First-principles data

TlCu2VO4 in No. 114 by PBEsol -> net magnetization 0.00 μB/atom
CdB7N7 in No. 174 by r²SCAN+D4 -> net magnetization 0.00 μB/atom
ZrBe in No. 63 by r²SCAN (remark: the magnetic order is undecided) -> net magnetization 0.00 μB/atom
EuSi in No. 63 by r²SCAN -> net magnetization 3.58 μB/atom
ThV2Ge2 in No. 139 by r²SCAN -> net magnetization 0.00 μB/atom
K3TiAs2 in No. 72 by r²SCAN -> net magnetization 0.17 μB/atom
CaFeO2 in P4/mmm by r²SCAN+U -> net magnetization 0.00 μB/atom
LaTi3PbBi3 in Fmmm by r²SCAN -> net magnetization 0.00 μB/atom
BiCu3S8 in No. 148 by r²SCAN+rVV10 -> net magnetization 0.00 μB/atom
HfWTi2O8 in No. 21, under biaxial strain of +3% in the (001) plane, other dimensions fixed by revPBE -> net magnetization 0.16 μB/atom
BaTiO3 in No. 62 by r²SCAN -> net magnetization 0.00 μB/atom
RbInW2O8 in P-3m1 by r²SCAN -> net magnetization 0.00 μB/atom
LaSbO3 in No. 14 by r²SCAN -> net magnetization 0.00 μB/atom
FePd2Cd in I4/mmm by r²SCAN -> net magnetization 0.94 μB/atom
CaMgSn in No. 62 by PBE -> net magnetization 0.00 μB/atom
Nb2I2Br5Cl in P1 by r²SCAN -> net magnetization 0.00 μB/atom
MnBr2 in No. 164 by r²SCAN+rVV10 -> net magnetization 0.83 μB/atom
PuF4 in No. 37 by r²SCAN -> net magnetization 0.80 μB/atom
TiNbSi in No. 127 by r²SCAN -> net magnetization 0.00 μB/atom
CeU2O7 in No. 8 by r²SCAN+U (remark: the magnetic order is undecided) -> net magnetization 0.20 μB/atom
TaPt2 in No. 71 by r²SCAN+rVV10 -> net magnetization 0.00 μB/atom
BiAsO4 in P21/m by PBE -> net magnetization 0.00 μB/atom
LuTaN2 in No. 160 by r²SCAN -> net magnetization 0.00 μB/atom
Pd3Si in R-3c by PBEsol -> net magnetization 0.00 μB/atom
ZnMnCr4S8 in No. 216 by r²SCAN -> net magnetization 0.50 μB/atom
LiMnIrH6 in No. 216 by r²SCAN -> net magnetization 0.00 μB/atom
AlBiPo in No. 166 by r²SCAN+rVV10 -> net magnetization 0.00 μB/atom
Tl2SnAs2S6 in P-3 by rev-vdW-DF2 -> net magnetization 0.00 μB/atom
SrFeO2F in No. 46 by r²SCAN+U -> net magnetization 0.00 μB/atom
CaYCuCl6 in No. 5 by r²SCAN+rVV10 -> net magnetization 0.00 μB/atom
TlCrS2 in No. 166 by r²SCAN (remark: the magnetic order is undecided) -> net magnetization 0.75 μB/atom; vs experimental value: TlCrS2 (phase not stated): saturation moment per atom 0.497 μB (powder, 3 K)
LiMn3O2(BO3) in No. 40 by r²SCAN+U -> net magnetization 0.00 μB/atom